DFT results

V6WCo (Pm-3) by r2SCAN => energy above hull (E_hull) 85 meV/atom, E_coh 5.11 eV per atom, DOS at the Fermi level 1.11 per eV per atom, band value of the electronic specific heat coefficient 20.96 mJ/(mol K²), mass density 8.58 g/cc, formation energy with SOC -0.019 eV per atom